Simulation summary

According to r2SCAN+rVV10, Al4 Cr3 Te12 Zn2 [C2/m] (remark: the magnetic order is undecided) has a net magnetic moment μ of 0.48 μ_B/atom.

According to r2SCAN, ordered Ba0.625Sr0.375 [Pmm2] has a net magnetic moment μ of 0.01 μ_B/atom.

According to PBEsol, Hg1 Mn1 Zn3 Zr1 [R3m] (+0.8% uniaxial strain along [0001]) has a net magnetic moment μ of 0.21 μ_B/atom.

According to r2SCAN, CoNi2Cu [R3m] has a net magnetic moment μ of 0.80 μ_B/atom.

At the r2SCAN level, Ce3Al [P63/mmc] (remark: the magnetic order is undecided) shows a net magnetic moment μ of 0.00 μ_B/atom.

At the PBEsol level, Fe5 Ga3 N1 [I4mm] shows a net magnetic moment μ of 0.35 μ_B/atom.

According to r2SCAN+rVV10, Ba1 Mg2 P4 Sr1 Zn2 [P2_1/m] has a net magnetic moment μ of 0.00 μ_B/atom.

At the r2SCAN+U level, Ag1 F6 Ni3 O2 [P-3m1] shows a net magnetic moment μ of 0.25 μ_B/atom.

At the r2SCAN level, Ir1 Mg1 Os1 V1 [Pmma] shows a net magnetic moment μ of 0.00 μ_B/atom.

At the r2SCAN level, Cu4 O9 P2 [P-1] shows a net magnetic moment μ of 0.00 μ_B/atom.

At the r2SCAN level, Al1 Ru2 Ti1 [P4/mmm] shows a net magnetic moment μ of 0.00 μ_B/atom.

At the r2SCAN level, Mg2V2O7 [C2/m] shows a net magnetic moment μ of 0.00 μ_B/atom.